DFT results

At the HSE level, AgIn$_2$LiSe$_4$ in I-4, No. 82 (-1% (100) biaxial strain) shows a mean electron mass of 0.17 electron masses.